DFT results

## Zr3Nb2BeGe3 (zirconium niobium beryllium germanide) (#193)
DFT (r2SCAN) results
unit cell volume: 308.7 Å³
number of formula units Z: 2
volume per atom: 17.15 Å³

## Mo2Be2BN5 (#160)
DFT (r2SCAN) results
unit cell volume (hexagonal axes): 246.3 Å³
number of atoms in the cell: 30

## Y-Ta-Co-Sn compound YTaCo4Sn2 (#141)
DFT (r2SCAN) results
conventional cell volume: 495.4 Å³
number of formula units Z: 4

## Mn-Co compound Mn3Co (#225)
DFT-PBEsol results
remark: doubtful
unit cell volume: 176.7 Å³
number of atoms in the cell: 16

## KMn4IrAs2 (P4/mmm)
DFT (r2SCAN) results
conventional cell volume: 173.4 Å³
number of formula units Z: 1

## La-Pd-Cu compound LaPdCu2 (#160)
hybrid DFT (HSE06) results
conventional cell volume (hexagonal axes): 237.4 Å³
number of atoms in the cell: 12

## Ta-Ni compound Ta5Ni (#65)
PET-OMat-S (machine-learned potential) results
volume of the unit cell (Z = 2): 204.6 Å³
volume per atom: 17.05 Å³

## GaAl2N3 (Cmc21)
r2SCAN+rVV10 results
conventional cell volume (24 atoms): 256.3 Å³
volume per atom: 10.68 Å³

## HCdOF (#31)
SevenNet-l3i5 (machine-learned potential) results
cell volume: 96.79 Å³
number of formula units Z: 2

## K4ZnAs2 (potassium zinc arsenide) (#166)
DFT-PBEsol results
conventional cell volume (hexagonal axes, Z = 3): 749.0 Å³
volume per atom: 35.66 Å³

## Ga2At3 (#141)
PET-MAD-S 1.6 (machine-learned potential) results
cell volume V (20 atoms): 753.7 Å³
volume per atom: 37.69 Å³

## SrMg2I6 (strontium magnesium iodide) (#12)
rev-vdW-DF2 results
cell volume V (18 atoms): 686.1 Å³
volume per atom: 38.12 Å³

## Hg2STe (#160)
DFT-PBEsol results
unit cell volume (hexagonal axes): 717.6 Å³
number of formula units Z: 6

## scheelite lutetium orthophosphate
DFT (r2SCAN) results
unit cell volume: 249.6 Å³
number of atoms in the cell: 24

## ZnCo2O4 (Fd-3m)
r2SCAN+D4 results
unit cell volume: 520.2 Å³
number of atoms in the cell: 56

## HfSbH (P-6m2)
DFT (r2SCAN) results
conventional cell volume: 47.88 Å³
number of atoms in the cell: 3